First-principles data

InPS2Se2 [P1] was studied in r2SCAN+SOC, where its calculated Eg (direct) equals 2.523 eV.
Within HSE06, RuCuGaAl [F-43m] is found to have a N(E) within ~0.2 eV of EF of 0.340 states/eV per atom, a Fermi velocity averaged over the Fermi surface of 8.329 10⁵ m/s, a Hill-averaged shear modulus GH of 38.80 GPa, a VRH-averaged elastic modulus E of 108.3 GPa, a second-order elastic constant C11 of 181.6 GPa and a second-order elastic constant C12 of 168.4 GPa.
ordered Hf0.875Ti0.125O2 [P1] was studied in HSE06, where its HSE06 Young's modulus equals 211 GPa, its shear modulus equals 87 GPa, its HSE06 bulk modulus equals 121 GPa and its polycrystalline Poisson's ratio equals 0.210.
Within r2SCAN, Co12 Si7 Y2 [P-6] is found to have a compression modulus of 179 GPa.
Al3 Au1 Ga4 Sr2 [P-4m2] was studied in r2SCAN, where its aluminum 3p occupation number per atom equals 2.3 and its Al 3p-band center vs. EF (occupied states) equals -3.33 eV.
Within r2SCAN, DyAlO3 perovskite is found to have an effective mass of electrons along the crystallographic a axis of 1.0 m_0, an electron effective mass along b of 2.2 m_0 and an electron effective mass me* along the c direction of 4.3 m_0.
Ca1 Cl5 Hg1 K1 [C2/c] was studied in r2SCAN+rVV10, where its E_above_hull equals 52 meV/atom, its cohesive energy (E_coh) equals 3.22 eV atom⁻¹, its mass density equals 3.20 g/cm^3 and its E_form (SOC) equals -1.913 eV atom⁻¹.
Within r2SCAN, Ag1 Bi2 O8 Ru1 [Cmmm] (at 600 kelvin) is found to have a frequency at 50% cumulative lattice thermal conductivity of 59 cm⁻¹ and a frequency at 90% cumulative lattice thermal conductivity of 164 cm⁻¹.
Within HSE06, As1 Ca1 Cu1 O5 [P212121] is found to have a calculated min. direct gap of 2.54 eV and a calculated band gap with SOC of 2.36 eV.
The 119Sn Mössbauer spectrum of Bi1 In14 Sn1 [P4/mmm] was studied in r2SCAN, where its δIS (Sn, rel. to CaSnO3 or SnO2) equals 2.84 mm/s, its electric quadrupole splitting at the tin nucleus equals -0.26 mm/s, its electric field gradient (EFG) Vzz at tin nuclei equals 3.17 ×10²¹ V/m² and its electric field gradient asymmetry η at the tin nucleus equals 0.00.
P63/mmc Cr2AlC(0001) on Pmmn Cu3Al(100) was studied in r2SCAN+rVV10, where its interface separation energy equals 4.27 J/m2, its closest atomic contact across the interface equals 2.38 Å and its work function of Cr2AlC minus that of Cu3Al equals -0.25 eV.
C3 Hf4 O1 [Cmmm] was studied in r2SCAN, where its electronic density of states N(EF) with SO coupling equals 0.20 per eV per atom and its cohesive energy with SOC equals 7.76 eV atom⁻¹.
Sr4Al6O12Te sodalite was studied in r2SCAN shifted to the HSE06 gap, where its static refractive index n(0) equals 1.72, its ε∞ equals 2.96, its RI at 589 nm equals 1.76, its Abbe coefficient equals 21, its direct-transition absorption onset at α = 1 × 10⁴ cm⁻¹ equals 3.79 eV and its calculated offset of the absorption onset above the band gap equals 0.03 eV.
Within r2SCAN, Mn hopping between interstitial positions in β-Si3N4 [P63/m] (neutral charge state, unpaired electrons: 3) is found to have a barrier to migration in the [0 0 1] direction of 0.33 eV.
Within LDA, As1 Be4 P3 Ra2 [Amm2] (remark: doubtful: the gap is so narrow that the bands may be crossed or inverted) is found to have a calculated Eg of 0.14 eV.
Within r2SCAN+rVV10, As2 Se2 Te1 [R-3m] is found to have a first-order pressure coefficient of the electronic gap of -103 meV/GPa, a calculated dE_g/d ln V of 3.31 eV, a calculated direct band gap deformation potential ∂Eg,dir/∂ln V of 3.23 eV and a K of 32.3 GPa.
MnSO4·H2O [C2/c] was studied in r2SCAN + SOC, where its anisotropy energy E_ani equals 0.011 meV per magnetic atom.
perovskite LaInO3 was studied in r2SCAN, where its elastic tensor component C44 equals 61.5 GPa, its elastic tensor component C55 equals 61.2 GPa and its elastic tensor component C66 equals 78.4 GPa.
I8 In2 Pb1 [C2/m] was studied in r2SCAN+rVV10 shifted to the HSE06 gap, where its calculated offset of the absorption onset above the band gap equals 0.21 eV, its direct-transition absorption onset at α = 10 × 10⁴ cm⁻¹ equals 3.59 eV, its direct optical absorption coefficient α at λ = 589 nm equals 0.00 per μm and its maximum theoretical PV efficiency for a 0.5-micrometer-thick absorber (direct absorption only) equals 6.3 %.
Rn [Fm-3m] was studied in HSE06+D3, where its cell volume per atom equals 77.2 A^3/atom.
Within r2SCAN, Co1 In4 Y1 [Pmma] is found to have a NN Co–In separation of 2.55 Å and a NN Y–Co separation of 2.94 Å.
Within r2SCAN, Ca1 Cu6 Y2 [P6/mmm] is found to have an elastic tensor component C11 of 120 GPa, an elastic tensor component C12 of 89.4 GPa, an elastic tensor component C13 of 56.8 GPa, an elastic tensor component C33 of 82.0 GPa and an elastic tensor component C44 of 20.2 GPa.
Within r2SCAN, Ir1 Ni6 Pd1 [P4/mmm] is found to have a nickel 3d occupation number per atom of 8.7, a Ni 3d-band center vs. EF (occupied states) of -2.28 eV, an iridium 5d occupation number per atom of 8.1, an Ir 5d-band center vs. EF (occupied states) of -3.50 eV, a palladium 4d occupation number per atom of 9.4 and a Pd 4d-band center vs. EF (occupied states) of -3.53 eV.
ZnO [F-43m] (+1.2% uniaxial strain along [001]) was studied in HSE06, where its frequency of the lowest Γ-point optical mode (negative values denote imaginary frequencies) equals 383.2 cm⁻¹.
A V_{Te} center in ordered CdTe0.75S0.25 [Pmm2] (1c site (0.5, 0, 0.27), most favorable growth conditions for this defect) was studied in r2SCAN+rVV10 with HSE06 band edges (remark: further charges may be stable), where its formation energy in the +2 charge state with the Fermi level at the valence band maximum equals 0.13 eV and its formation energy in the 0 charge state with the Fermi level at the valence band maximum equals 1.74 eV.
S4 Sc6 Se1 [C2/m] was studied in r2SCAN, where its median-to-maximum ratio of the plasma frequencies along the three principal axes equals 0.91, its solar absorptance αs (flat surface) equals 38 %, its visible light transmittance of a film 10 nm thick equals 49 %, its plasmonic quality factor −ε1/ε2 at 633 nm equals 1.00, its reflectance (633 nm) equals 66 % and its reflectivity difference ΔR between polarisations at λ = 633 nm equals 5 points.
Within r2SCAN with HSE06's shift, melt-quenched amorphous As33Te67 (at.%) (remark: a learned potential made the glass; this method failed a lab check: Tauc gap, between like materials) is found to have a calculated optical band gap Eg from the Tauc plot of 0.712 eV.
Within r2SCAN+rVV10, GaGeTe/SnSe2 bilayer (remark: unreliable, as it has next to no gap) is found to have an areal binding energy of 12.74 meV/Å², an interface spacing of 3.586 Å and an interface dipole energy of -0.173 eV.
Within r2SCAN, Ba3Mg7Sn4 [C2/m] is found to have an electronic density of states N(EF) with SO coupling of 0.33 per eV per atom.
melt-quenched amorphous Ge28Si38Te34 (at.%) was studied in r2SCAN (remark: a learned potential made the glass), where its static dielectric constant equals 18.499.
Within r2SCAN, Pd4 Si2 Sr1 [P42/mnm] is found to have a shear modulus of 49.7 GPa, a Young's modulus of 132 GPa, a Poisson's ratio σ of 0.33, a mass density of 7.96 g/cm^3, a K of 131 GPa and an elastic anisotropy index Aᵁ of 0.58.
Electrons in cubic perovskite RbPbF3 was studied in HSE06 + SOC, where its maximum S²σ/τ at 300 K equals 2.6 ×10¹⁰ W/(m K² s), its maximum S²σ/τ at 600 K equals 7.1 ×10¹⁰ W/(m K² s) and its maximum S²σ/τ at 900 K equals 13 ×10¹⁰ W/(m K² s).